r²SCAN+U+rVV10 shifted to the HSE06 gap predicts that VSrTl2Cl6 (R-3, no. 148) has an onset of direct absorption at 1 per μm of 3.86 eV, a calculated onset above band gap of 0.33 eV, an onset of direct absorption at 10 per μm of 5.51 eV, a direct absorption at 589 nm of 0.00 per μm and an efficiency of an ideal solar cell 0.5 μm thick by direct absorption of 0.3 %.
r²SCAN shifted to the HSE06 gap gives ThBaNa2F8 (C2, no. 5) an onset of direct absorption at 1 per μm of 9.08 eV, a calculated onset above band gap of 0.16 eV, an onset of direct absorption at 10 per μm of 9.32 eV, a direct absorption at 589 nm of 0.00 per μm and an efficiency of an ideal solar cell 0.5 μm thick by direct absorption of 0.0 %.
r²SCAN+U shifted to the HSE06 gap gives Mn2BaF6 (P-31m, no. 162) an onset of direct absorption at 1 per μm of 6.07 eV, a calculated onset above band gap of 1.47 eV, an onset of direct absorption at 10 per μm of 8.66 eV, a direct absorption at 589 nm of 0.00 per μm and an efficiency of an ideal solar cell 0.5 μm thick by direct absorption of 0.0 %.
r²SCAN+U shifted to the HSE06 gap predicts that K2FeAlB2P4O18H2 (P1, no. 1) has an onset of direct absorption at 1 per μm of 4.22 eV, a calculated onset above band gap of 0.01 eV, an onset of direct absorption at 10 per μm of 4.44 eV, a direct absorption at 589 nm of 0.00 per μm and an efficiency of an ideal solar cell 0.5 μm thick by direct absorption of 0.0 %.
r²SCAN+U shifted to the HSE06 gap gives CaCo3(P2O7)2 (P21/c) an onset of direct absorption at 1 per μm of 5.06 eV, a calculated onset above band gap of 0.34 eV, an onset of direct absorption at 10 per μm of 7.13 eV, a direct absorption at 589 nm of 0.00 per μm and an efficiency of an ideal solar cell 0.5 μm thick by direct absorption of 0.0 %.
r²SCAN shifted to the HSE06 gap predicts that K6H5Cl (C2/m) has an onset of direct absorption at 1 per μm of 4.93 eV, a calculated onset above band gap of 0.02 eV, an onset of direct absorption at 10 per μm of 5.01 eV, a direct absorption at 589 nm of 0.00 per μm and an efficiency of an ideal solar cell 0.5 μm thick by direct absorption of 0.0 %.
r²SCAN+rVV10 shifted to the HSE06 gap gives GdKSiS4 (P21, no. 4) an onset of direct absorption at 1 per μm of 3.87 eV, a calculated onset above band gap of 0.11 eV, an onset of direct absorption at 10 per μm of 4.51 eV, a direct absorption at 589 nm of 0.00 per μm and an efficiency of an ideal solar cell 0.5 μm thick by direct absorption of 0.1 %.
r²SCAN+rVV10 shifted to the HSE06 gap gives Ac2HoK3Se6 (C2/m, no. 12) (remark: 4f levels left out) an onset of direct absorption at 1 per μm of 3.46 eV, a calculated onset above band gap of 0.35 eV, an onset of direct absorption at 10 per μm of 3.64 eV, a direct absorption at 589 nm of 0.00 per μm and an efficiency of an ideal solar cell 0.5 μm thick by direct absorption of 1.3 %.
r²SCAN shifted to the HSE06 gap gives PbBaTeO6 (P312, no. 149) an onset of direct absorption at 1 per μm of 4.06 eV, a calculated onset above band gap of 0.69 eV, an onset of direct absorption at 10 per μm of 4.39 eV, a direct absorption at 589 nm of 0.00 per μm and an efficiency of an ideal solar cell 0.5 μm thick by direct absorption of 0.3 %.
r²SCAN shifted to the HSE06 gap with spin–orbit coupling gives PbBrCl (R-3m, no. 166) an onset of direct absorption at 1 per μm of 3.16 eV, a calculated onset above band gap of 0.22 eV, an onset of direct absorption at 10 per μm of 3.74 eV, a direct absorption at 589 nm of 0.00 per μm and an efficiency of an ideal solar cell 0.5 μm thick by direct absorption of 2.8 %.
r²SCAN shifted to the HSE06 gap predicts that orthorhombic ZnSiN2 (Pna21, no. 33) has an onset of direct absorption at 1 per μm of 5.25 eV, a calculated onset above band gap of 0.39 eV, an onset of direct absorption at 10 per μm of 6.06 eV, a direct absorption at 589 nm of 0.00 per μm and an efficiency of an ideal solar cell 0.5 μm thick by direct absorption of 0.0 %.
r²SCAN shifted to the HSE06 gap gives Hg3Tl2F8 (C2/m, no. 12) an onset of direct absorption at 1 per μm of 3.20 eV, a calculated onset above band gap of 0.29 eV, an onset of direct absorption at 10 per μm of 3.72 eV, a direct absorption at 589 nm of 0.00 per μm and an efficiency of an ideal solar cell 0.5 μm thick by direct absorption of 2.8 %.
r²SCAN+rVV10 shifted to the HSE06 gap predicts that (NH4)3KCu2Cl8·4H2O (P-4, no. 81) has an onset of direct absorption at 1 per μm of 3.93 eV, a calculated onset above band gap of 0.44 eV, an onset of direct absorption at 10 per μm of 4.04 eV, a direct absorption at 589 nm of 0.00 per μm and an efficiency of an ideal solar cell 0.5 μm thick by direct absorption of 0.1 %.
r²SCAN+rVV10 shifted to the HSE06 gap gives Na2BCl5 (Cm, no. 8) an onset of direct absorption at 1 per μm of 5.60 eV, a calculated onset above band gap of 0.07 eV, an onset of direct absorption at 10 per μm of 5.65 eV, a direct absorption at 589 nm of 0.00 per μm and an efficiency of an ideal solar cell 0.5 μm thick by direct absorption of 0.0 %.
r²SCAN shifted to the HSE06 gap gives CsCOF3 (P21/c, no. 14) an onset of direct absorption at 1 per μm of 8.16 eV, a calculated onset above band gap of 0.15 eV, an onset of direct absorption at 10 per μm of 9.52 eV, a direct absorption at 589 nm of 0.00 per μm and an efficiency of an ideal solar cell 0.5 μm thick by direct absorption of 0.0 %.
r²SCAN+U shifted to the HSE06 gap gives Sr3MnSn2O9 (P-3m1) an onset of direct absorption at 1 per μm of 3.35 eV, a calculated onset above band gap of 0.78 eV, an onset of direct absorption at 10 per μm of 3.69 eV, a direct absorption at 589 nm of 0.00 per μm and an efficiency of an ideal solar cell 0.5 μm thick by direct absorption of 2.0 %.
r²SCAN+U shifted to the HSE06 gap predicts that Mg2MnNbO6 (P1) has an onset of direct absorption at 1 per μm of 2.92 eV, a calculated onset above band gap of 0.03 eV, an onset of direct absorption at 10 per μm of 3.16 eV, a direct absorption at 589 nm of 0.00 per μm and an efficiency of an ideal solar cell 0.5 μm thick by direct absorption of 3.8 %.
r²SCAN+rVV10 shifted to the HSE06 gap predicts that C14H12Br2O6Zn (C2/c, no. 15) has an onset of direct absorption at 1 per μm of 4.42 eV, a calculated onset above band gap of 0.01 eV, an onset of direct absorption at 10 per μm of 4.42 eV, a direct absorption at 589 nm of 0.00 per μm and an efficiency of an ideal solar cell 0.5 μm thick by direct absorption of 0.0 %.
r²SCAN+rVV10 shifted to the HSE06 gap gives NpIn2RbCl6 (R3, no. 146) an onset of direct absorption at 1 per μm of 4.32 eV, a calculated onset above band gap of 0.77 eV, an onset of direct absorption at 10 per μm of 5.02 eV, a direct absorption at 589 nm of 0.00 per μm and an efficiency of an ideal solar cell 0.5 μm thick by direct absorption of 0.2 %.
r²SCAN+rVV10 shifted to the HSE06 gap predicts that AlLa3S6 (Cmc21, no. 36) has an onset of direct absorption at 1 per μm of 3.37 eV, a calculated onset above band gap of 0.31 eV, an onset of direct absorption at 10 per μm of 3.96 eV, a direct absorption at 589 nm of 0.00 per μm and an efficiency of an ideal solar cell 0.5 μm thick by direct absorption of 2.1 %.
r²SCAN shifted to the HSE06 gap predicts that GaFrHP3O10 (C2, no. 5) has an onset of direct absorption at 1 per μm of 7.72 eV, a calculated onset above band gap of 0.96 eV, an onset of direct absorption at 10 per μm of 8.65 eV, a direct absorption at 589 nm of 0.00 per μm and an efficiency of an ideal solar cell 0.5 μm thick by direct absorption of 0.0 %.
r²SCAN shifted to the HSE06 gap gives RaOHCl (Pnma, no. 62) an onset of direct absorption at 1 per μm of 6.21 eV, a calculated onset above band gap of 0.04 eV, an onset of direct absorption at 10 per μm of 7.27 eV, a direct absorption at 589 nm of 0.00 per μm and an efficiency of an ideal solar cell 0.5 μm thick by direct absorption of 0.0 %.
r²SCAN shifted to the HSE06 gap predicts that TbCl2F (C2/c, no. 15) (remark: 4f levels left out) has an onset of direct absorption at 1 per μm of 6.38 eV, a calculated onset above band gap of 0.08 eV, an onset of direct absorption at 10 per μm of 6.68 eV, a direct absorption at 589 nm of 0.00 per μm and an efficiency of an ideal solar cell 0.5 μm thick by direct absorption of 0.0 %.
r²SCAN shifted to the HSE06 gap predicts that Na2K4Si6O15 (C2/c, no. 15) has an onset of direct absorption at 1 per μm of 6.25 eV, a calculated onset above band gap of 0.26 eV, an onset of direct absorption at 10 per μm of 7.96 eV, a direct absorption at 589 nm of 0.00 per μm and an efficiency of an ideal solar cell 0.5 μm thick by direct absorption of 0.0 %.